MACE-MPA-0 (machine-learned potential) gives NbCo4Al3 in I4/mmm a conventional cell volume of 198.0 Å³ and a number of formula units Z of 2. rVV10 gives NbPo2H in R3m a cell volume (hexagonal axes) of 272.6 Å³, a number of formula units Z of 3 and a volume per atom of 22.72 Å³.